DFT (r2SCAN) predicts that In4AlPSb4 [#44] has a unit cell volume of 635.2 Å³, a number of formula units Z of 2 and a volume per atom of 31.76 Å³.
DFT (r2SCAN) gives Co3CdN [Pm-3m] a conventional cell volume of 55.80 Å³ and a number of atoms in the cell of 5.
PET-OMAD-S (machine-learned potential) predicts that Sc3Ga2N5 [I4/mmm] has a volume of the unit cell of 211.4 Å³, a number of atoms in the cell of 20 and a volume per atom of 10.57 Å³.
DFT (PBE) gives calcium aluminum oxide (Ca12Al14O33) [#82] a cell volume V of 1762 Å³, a number of atoms in the cell of 118 and a volume per atom of 14.93 Å³.
MACE-MPA-0+D3(BJ) (machine-learned potential) predicts that Na3LiC2O6 [#8] has a conventional cell volume (24 atoms) of 275.6 Å³.
DFT (PBE) predicts that yttrium gallium tin arsenide (Y2GaSn2As) [#38] has a cell volume V of 290.4 Å³, a number of atoms in the cell of 12 and a volume per atom of 24.20 Å³.
DFT (PBEsol) predicts that TiNiGa [P-62m] has a unit cell volume of 121.5 Å³ and a number of atoms in the cell of 9.
rev-vdW-DF2 gives PtAu2Br6 [P-31m] a conventional cell volume of 231.6 Å³ and a number of formula units Z of 1.
PET-OMAD-S+D3(BJ) (machine-learned potential) predicts that α-NaOH [#63] has a conventional cell volume of 117.7 Å³ and a number of formula units Z of 4.
DFT (PBEsol) predicts that bismuth ruthenium oxide (BiRuO3) [#161] has a unit cell volume (hexagonal axes) of 353.5 Å³ and a number of atoms in the cell of 30.
DFT (PBEsol) predicts that osmium cobalt germanide (Os2CoGe) [#216] has a cell volume (Z = 4) of 214.0 Å³.
r²SCAN+rVV10 predicts that Sc2CoNi intermetallic [#225] has a unit-cell volume (16 atoms) of 249.1 Å³.
DFT (PBE) predicts that Ge3Si7 [#160] has a conventional cell volume (hexagonal axes) of 643.5 Å³, a number of formula units Z of 3 and a volume per atom of 21.45 Å³.
hybrid DFT (HSE06) gives InGaAl2P2Sb2 [#3] a unit cell volume (8 atoms) of 206.6 Å³.
DFT (r2SCAN) gives Rb3K3BaHfNb6O21 [#1] a conventional cell volume of 471.5 Å³ and a number of formula units Z of 1.
DFT (PBEsol) gives KFeO3 [Pm-3m] a cell volume of 53.88 Å³ and a number of formula units Z of 1.
DFT (PBEsol) gives BaMgCu intermetallic [#187] a cell volume V of 87.47 Å³ and a number of formula units Z of 1.
rVV10 predicts that Ga2TeSe [R3m] has a unit cell volume (hexagonal axes) of 342.2 Å³ and a number of formula units Z of 3.
DFT (LDA) gives ScBN2 [#187] (remark: doubtful: it relaxed to a cell whose proportions differ from the given one's by over 8%) a unit cell volume of 51.56 Å³ and a number of formula units Z of 1.
vdW-DF-C09 predicts that ZnS [Cmcm] has a unit cell volume of 143.1 Å³, a number of formula units Z of 4 and a volume per atom of 17.88 Å³.
DFT (r2SCAN) gives Hf2Ir5Be2Al intermetallic [#127] a cell volume (20 atoms) of 276.0 Å³.
DFT (PBE) gives NiAu [C2/m] a unit cell volume (Z = 4) of 114.4 Å³.
r²SCAN+rVV10 predicts that CdMoTeO6 [#113] has a unit cell volume of 248.9 Å³ and a number of formula units Z of 2.
DFT (r2SCAN) gives scandium zinc sulfide (Sc2ZnS) [#63] a cell volume of 295.7 Å³ and a number of formula units Z of 4.
HSE06+D3 gives PrAs [Fm-3m] a unit cell volume of 214.2 Å³ and a number of atoms in the cell of 8.
HSEsol gives sodium gold sulfide (NaAuS3) [#15] a volume of the unit cell of 472.4 Å³ and a number of atoms in the cell of 20.
r²SCAN+U gives strontium copper oxide (Sr2CuO3) [#71] a unit cell volume (Z = 2) of 174.0 Å³ and a volume per atom of 14.50 Å³.
PET-OMat-S (machine-learned potential) predicts that SmRuGe [P4/nmm] has a unit cell volume (Z = 2) of 125.2 Å³.
r²SCAN+rVV10 gives magnesium indium iodide (MgInI4) [#16] a volume of the conventional unit cell (12 atoms) of 524.4 Å³ and a volume per atom of 43.70 Å³.
PET-OMat-S (machine-learned potential) predicts that tungsten palladium nickel silicide (WPd2NiSi2) [#156] has a conventional cell volume (Z = 1) of 82.24 Å³ and a volume per atom of 13.71 Å³.
DFT (PBEsol) predicts that LaBi2 [Cmmm] has a unit cell volume of 370.7 Å³ and a number of formula units Z of 4.
DFT (r2SCAN) gives CaCuTeF [#129] a cell volume (8 atoms) of 151.1 Å³.